Calculations on cubic Mo$_6$PtAg in Pm$\bar{3}$ with EAM (force field) yield a unit cell volume of 130.2 Å³ and a number of formula units Z of 1.
Calculations on Zr3GeO in Cmcm with r²SCAN yield a conventional cell volume (Z = 4) of 335.8 Å³.
With rVV10, we obtain for orthorhombic Nb$_{10}$SeO$_3$ in Amm2 a unit-cell volume of 471.5 Å³ and a number of atoms in the cell of 28.
Calculations on C40 TiSi$_2$ with CHGNet 0.3.0 (machine-learned potential) yield a unit-cell volume of 127.7 Å³, a number of atoms in the cell of 9 and a volume per atom of 14.19 Å³.
Calculations on tetragonal Au$_2$In$_3$Sb in P$\bar{4}$m2 with HISS yield a unit cell volume of 145.3 Å³, a number of formula units Z of 1 and a volume per atom of 24.21 Å³.
Calculations on InAl2GaO6 in Cm with PBE yield a unit cell volume (20 atoms) of 225.6 Å³.
Calculations on monoclinic CaV$_2$O$_6$ in C2/m with r2SCAN+rVV10 yield a volume of the unit cell of 241.9 Å³, a number of formula units Z of 2 and a volume per atom of 13.44 Å³.
With r2SCAN+rVV10, we obtain for rhombohedral Sc$_2$Se$_3$ in R$\bar{3}$m a volume of the conventional unit cell (hexagonal axes, Z = 3) of 362.1 Å³.
With r²SCAN, we obtain for tetragonal Co$_3$Ti$_{15}$N$_{11}$ in P4/mmm a unit cell volume (Z = 1) of 306.5 Å³ and a volume per atom of 10.57 Å³.
With r2SCAN+rVV10, we obtain for tetragonal Sc$_2$SnO$_2$ in I4/mmm a cell volume V of 168.5 Å³ and a number of formula units Z of 2.
Calculations on NbSnPtS6 in P3m1 with r2SCAN+rVV10 yield a cell volume V of 184.9 Å³ and a number of formula units Z of 1.
Calculations on cubic Ga$_4$PBi$_3$ in P$\bar{4}$3m with LDA yield a unit cell volume (8 atoms) of 224.2 Å³ and a volume per atom of 28.02 Å³.
With r2SCAN+rVV10, we obtain for orthorhombic La$_2$CoGaO$_6$ in Pmma a unit-cell volume of 225.0 Å³ and a number of formula units Z of 2.
Calculations on monoclinic Na$_3$LiBe$_2$F$_8$ in C2/c with PBEsol yield a cell volume V of 603.7 Å³ and a number of formula units Z of 4.
With r²SCAN, we obtain for tetragonal Ba$_3$Cd in P4/mmm a volume of the unit cell (Z = 1) of 209.3 Å³ and a volume per atom of 52.33 Å³.
Calculations on Cd4SSeTe2 in P3m1, No. 156 with MACE-MPA-0 (machine-learned potential) yield a volume of the conventional unit cell of 259.9 Å³ and a number of formula units Z of 1.
Calculations on Ti8Pb in I4/mmm with PET-MAD-S 1.6 (machine-learned potential) yield a conventional cell volume of 325.4 Å³ and a number of atoms in the cell of 18.
With r²SCAN, we obtain for NaPt2Al in I4/mmm a cell volume V of 119.6 Å³, a number of formula units Z of 2 and a volume per atom of 14.95 Å³.
Calculations on orthorhombic Mn$_2$FeAl in Imm2 with r²SCAN yield a unit cell volume of 103.7 Å³ and a number of atoms in the cell of 8.
With r²SCAN, we obtain for monoclinic AlHfVO$_6$ in P2$_1$/c a unit cell volume (Z = 4) of 350.6 Å³.
With r²SCAN, we obtain for tetragonal Li$_4$TiS$_4$ in I$\bar{4}$2m a conventional cell volume (18 atoms) of 369.9 Å³.
Calculations on SrRuSi in P4/nmm with r²SCAN yield a volume of the unit cell (6 atoms) of 152.9 Å³.
With SevenNet-0 (machine-learned potential), we obtain for rhombohedral SrVF$_6$ in R$\bar{3}$m a volume of the conventional unit cell (hexagonal axes) of 322.3 Å³ and a number of atoms in the cell of 24.
Calculations on cubic Pd$_6$Ag$_2$B in Fm$\bar{3}$m with PBEsol yield a unit cell volume of 516.0 Å³ and a number of atoms in the cell of 36.
With rev-vdW-DF2, we obtain for rhombohedral SrAg$_2$ZrSn$_2$ in R3m a cell volume (hexagonal axes) of 460.1 Å³ and a number of atoms in the cell of 18.
Calculations on tetragonal LaAu$_4$In$_2$ in I4/mmm with PBEsol yield a unit cell volume of 287.9 Å³ and a number of atoms in the cell of 14.
With r2SCAN+SOC, we obtain for tetragonal MgAg$_2$Cu in I4/mmm a unit cell volume of 127.7 Å³, a number of formula units Z of 2 and a volume per atom of 15.96 Å³.
With HSE06, we obtain for Sb4AlN5 in R3m a unit cell volume (hexagonal axes, Z = 3) of 592.0 Å³ and a volume per atom of 19.73 Å³.
With LAK, we obtain for hexagonal Mo$_2$P$_3$ in P$\bar{6}$m2 a unit cell volume (Z = 1) of 79.98 Å³ and a volume per atom of 16.00 Å³.
With PET-OMat-S (machine-learned potential), we obtain for hexagonal BaAuAs in P$\bar{6}$m2 a conventional cell volume (Z = 1) of 85.38 Å³.
Calculations on chalcopyrite CuAlS$_2$ with MACE-MPA-0 (machine-learned potential) yield a volume of the unit cell (Z = 4) of 301.2 Å³ and a volume per atom of 18.82 Å³.
Calculations on Tl2Mn3F8 in R-3m with r2SCAN+U yield a unit cell volume (hexagonal axes) of 698.5 Å³ and a number of atoms in the cell of 39.